Formula & Space group & Theory & Logarithmic volume derivative of the magnetic moment & B [GPa] \\
\hline
tetragonal Fe1 Rh1 V2 & P4/mmm, #123 & DFT-r2SCAN & 2.47 & 167 \\
orthorhombic C2 Gd1 Ru1 & Cmcm, #63 & DFT-r2SCAN & 0.09 & 171 \\